formula & space group & theory & result \\
\hline
C$_{14}$H$_{10}$Co$_{2}$O$_{10}$ & P$\bar{1}$, no. 2 & r²SCAN+rVV10 & avg. Bader vol. (Co) 10.4 Å³; avg. Bader vol. (H) 6.4 Å³; avg. Bader vol. (C) 9.1 Å³; avg. Bader vol. (O) 18.4 Å³ \\
Ba2InAlTe5 & Cmc21 & r²SCAN+rVV10 & avg. Bader vol. (Ba) 28.5 Å³; avg. Bader vol. (In) 21.5 Å³; avg. Bader vol. (Al) 8.7 Å³; avg. Bader vol. (Te) 45.9 Å³ \\
SnFeMn$_{2}$N & P4/mmm, no. 123 & r2SCAN meta-GGA & avg. Bader vol. (Mn) 11.2 Å³; avg. Bader vol. (Fe) 11.6 Å³; avg. Bader vol. (Sn) 22.1 Å³; avg. Bader vol. (N) 10.0 Å³ \\
Co$_{4}$Fe$_{3}$V$_{2}$ & C2/m, no. 12 & r2SCAN meta-GGA & avg. Bader vol. (V) 10.1 Å³; avg. Bader vol. (Fe) 12.0 Å³; avg. Bader vol. (Co) 12.4 Å³ \\
UTl$_{2}$KCl$_{6}$ & C2/m, no. 12 & r²SCAN+U & avg. Bader vol. (K) 21.3 Å³; avg. Bader vol. (Tl) 36.2 Å³; avg. Bader vol. (U) 21.6 Å³; avg. Bader vol. (Cl) 36.4 Å³ \\
Ga$_{2}$Ni$_{5}$Ca & Immm, no. 71 & r2SCAN meta-GGA & avg. Bader vol. (Ca) 12.8 Å³; avg. Bader vol. (Ni) 14.1 Å³; avg. Bader vol. (Ga) 14.4 Å³ \\
Tl$_{3}$LiCl$_{6}$ & P2$_{1}$/c, no. 14 & r²SCAN+rVV10 & avg. Bader vol. (Li) 3.7 Å³; avg. Bader vol. (Tl) 26.0 Å³; avg. Bader vol. (Cl) 29.1 Å³ \\
V$_{2}$CaO$_{5}$ & Cmcm, no. 63 & r²SCAN+U & avg. Bader vol. (Ca) 12.7 Å³; avg. Bader vol. (V) 8.2 Å³; avg. Bader vol. (O) 16.8 Å³ \\
InAuSb & P3m1, no. 156 & r²SCAN+rVV10 & avg. Bader vol. (Au) 25.1 Å³; avg. Bader vol. (In) 21.1 Å³; avg. Bader vol. (Sb) 26.5 Å³ \\
IrSc$_{2}$O$_{6}$ & P4$_{2}$/mnm, no. 136 & r2SCAN meta-GGA & avg. Bader vol. (Sc) 8.4 Å³; avg. Bader vol. (Ir) 10.5 Å³; avg. Bader vol. (O) 13.0 Å³ \\
Al$_{3}$Cu$_{2}$Fe$_{2}$ & Cmmm, no. 65 & r2SCAN meta-GGA & avg. Bader vol. (Fe) 15.2 Å³; avg. Bader vol. (Cu) 15.5 Å³; avg. Bader vol. (Al) 9.4 Å³ \\
C$_{14}$H$_{8}$Cd$_{3}$N$_{10}$S$_{6}$ & P$\bar{1}$, no. 2 & r²SCAN+rVV10 & avg. Bader vol. (Cd) 15.5 Å³; avg. Bader vol. (C) 10.3 Å³; avg. Bader vol. (N) 18.0 Å³; avg. Bader vol. (H) 6.2 Å³; avg. Bader vol. (S) 29.1 Å³ \\
Fr2TlAgI6 & Fm-3m & r²SCAN+rVV10 & avg. Bader vol. (Fr) 46.1 Å³; avg. Bader vol. (Tl) 23.2 Å³; avg. Bader vol. (Ag) 19.1 Å³; avg. Bader vol. (I) 47.8 Å³ \\
Zn$_{6}$Y$_{5}$Sr & Cmmm, no. 65 & r2SCAN meta-GGA & avg. Bader vol. (Sr) 19.4 Å³; avg. Bader vol. (Y) 18.0 Å³; avg. Bader vol. (Zn) 28.7 Å³ \\
ordered HgSe$_{0.2}$S$_{0.8}$ & P3m1, no. 156 & r²SCAN+rVV10 & avg. Bader vol. (Hg) 25.6 Å³; avg. Bader vol. (Se) 29.6 Å³; avg. Bader vol. (S) 26.3 Å³ \\
In$_{2}$FeLa$_{6}$ & P$\bar{6}$2m, no. 189 & r2SCAN meta-GGA & avg. Bader vol. (La) 29.2 Å³; avg. Bader vol. (Fe) 30.5 Å³; avg. Bader vol. (In) 41.2 Å³ \\
GaRh$_{4}$Y$_{2}$Ge$_{3}$ & P$\bar{4}$m2, no. 115 & r2SCAN meta-GGA & avg. Bader vol. (Y) 15.4 Å³; avg. Bader vol. (Rh) 20.3 Å³; avg. Bader vol. (Ga) 14.3 Å³; avg. Bader vol. (Ge) 16.3 Å³ \\
ScLa$_{4}$Te$_{5}$ & I4/mmm, no. 139 & r²SCAN+rVV10 & avg. Bader vol. (La) 24.5 Å³; avg. Bader vol. (Sc) 14.3 Å³; avg. Bader vol. (Te) 41.8 Å³ \\
C$_{10}$H$_{18}$O$_{4}$ & P$\bar{1}$, no. 2 & r²SCAN+rVV10 & avg. Bader vol. (C) 7.8 Å³; avg. Bader vol. (H) 6.8 Å³; avg. Bader vol. (O) 14.0 Å³ \\
MgCa$_{2}$SrF$_{8}$ & P2/m, no. 10 & r2SCAN meta-GGA & avg. Bader vol. (Sr) 15.6 Å³; avg. Bader vol. (Ca) 11.4 Å³; avg. Bader vol. (Mg) 5.1 Å³; avg. Bader vol. (F) 14.5 Å³ \\
RhFe$_{3}$ & Immm, no. 71 & r2SCAN meta-GGA & avg. Bader vol. (Fe) 11.3 Å³; avg. Bader vol. (Rh) 16.4 Å³ \\
Co$_{2}$ScSi$_{2}$ & I4/mmm, no. 139 & r2SCAN meta-GGA & avg. Bader vol. (Sc) 10.7 Å³; avg. Bader vol. (Co) 13.7 Å³; avg. Bader vol. (Si) 14.5 Å³ \\
Pt$_{5}$MgSc$_{4}$ & P4/mmm, no. 123 & r2SCAN meta-GGA & avg. Bader vol. (Sc) 9.9 Å³; avg. Bader vol. (Mg) 5.4 Å³; avg. Bader vol. (Pt) 25.6 Å³ \\
IrNiLa$_{2}$Ge$_{4}$ & Amm2, no. 38 & r2SCAN meta-GGA & avg. Bader vol. (La) 21.8 Å³; avg. Bader vol. (Ni) 14.8 Å³; avg. Bader vol. (Ir) 22.6 Å³; avg. Bader vol. (Ge) 20.0 Å³ \\